Computed values

At the r2SCAN level, tetragonal Al1 Rh4 Zn2 Zr1 (P4/mmm, no. 123) shows a cell volume of 114.1 Å³ and a number of formula units Z of 1. At the MACE-MPA-0+D3(BJ) (machine-learned potential) level, monoclinic Lu1 O2 P2 Y1 Zn2 (P2/m, no. 10) shows a cell volume of 255.5 Å³ and a number of atoms in the cell of 16. According to r2SCAN, Mo5Ga2C3 (R-3m) has a cell volume (hexagonal axes, 30 atoms) of 382.1 Å³. At the PBEsol level, hexagonal Al1 Ga1 In2 Se6 (P-6m2, no. 187) shows a cell volume (10 atoms) of 243.4 Å³ and a volume per atom of 24.34 Å³. According to PBEsol, trigonal Ge3 Pb1 (P3m1, no. 156) has a cell volume (8 atoms) of 216.0 Å³ and a volume per atom of 27.00 Å³. According to SevenNet-l3i5 (machine-learned potential), tetragonal Ir5 Mg1 Mo4 (P4/mmm, no. 123) has a cell volume of 152.9 Å³, a number of atoms in the cell of 10 and a volume per atom of 15.29 Å³. At the r²SCAN+U+rVV10 level, monoclinic F3 H1 Mn2 O1 (Pm, no. 6) shows a cell volume of 78.82 Å³ and a number of formula units Z of 1. According to HSE06, monoclinic I5 Li3 Tl2 (C2/m, no. 12) has a cell volume of 700.4 Å³ and a number of formula units Z of 2. At the PET-OMat-S (machine-learned potential) level, tetragonal Ga1 Li2 Te4 Y1 (I-4, no. 82) shows a cell volume of 547.6 Å³ and a number of atoms in the cell of 16. At the PBE level, orthorhombic Si4 Ti1 W1 (F222, no. 22) shows a cell volume (Z = 4) of 334.3 Å³. According to PET-OMat-S (machine-learned potential), orthorhombic Ba1 Cu1 Zn2 (Cmcm, no. 63) has a cell volume of 372.9 Å³, a number of formula units Z of 4 and a volume per atom of 23.30 Å³. According to r²SCAN+U, monoclinic Ba1 Ni1 Np1 O6 (C2, no. 5) has a cell volume of 280.6 Å³ and a number of formula units Z of 2. According to PBE, sudburyite (PdSb) (P63/mmc) has a cell volume (Z = 2) of 84.36 Å³ and a volume per atom of 21.09 Å³. According to PET-OMat-S+D3(BJ) (machine-learned potential), C4H9NO4Se (Pc) has a cell volume (38 atoms) of 366.7 Å³. At the r²SCAN+rVV10 level, YAl3Si2O10 (Pnn2) shows a cell volume (32 atoms) of 382.2 Å³. According to r2SCAN, rhombohedral N2 Ru1 W1 Zr1 (R3m, no. 160) has a cell volume (hexagonal axes) of 181.3 Å³ and a number of atoms in the cell of 15.